{"formula": "glassy Ti-Si-Cu (32 at.% Si and 15 at.% Cu, balance Ti)", "xc": "r²SCAN", "remark": "a learned potential made the glass", "material density [g/cm3]": 4.847, "⟨CN⟩": 11.823, "mean bond length [angstrom]": 2.766, "ΔEf [eV/atom]": -0.415}
{"formula": "Mn2OF3", "sg": "Pnma", "xc": "r2SCAN+U", "Vzz at the O nucleus [×10²¹ V/m²]": -6.92, "electric field gradient asymmetry η at the oxygen nucleus": 0.39, "magnitude of the O quadrupole coupling constant [MHz]": 4.28, "highest O NQR frequency [MHz]": 1.25}
{"formula": "Co2Sb3Te", "sg": "Pm", "xc": "r²SCAN", "mean atoms-in-molecules (AIM) basin volume for Co [Å3]": 13.2, "mean atoms-in-molecules (AIM) basin volume for Sb [Å3]": 23.8, "mean atoms-in-molecules (AIM) basin volume for Te [Å3]": 25.6}
{"formula": "Rb2KTlCl6", "sg": "P21/c", "xc": "r2SCAN+rVV10", "magnitude of the K quadrupole coupling constant [MHz]": 0.709, "highest K NQR frequency [MHz]": 0.362, "Vzz at the Tl nucleus [×10²¹ V/m²]": 2.78, "electric field gradient asymmetry η at the thallium nucleus": 0.50}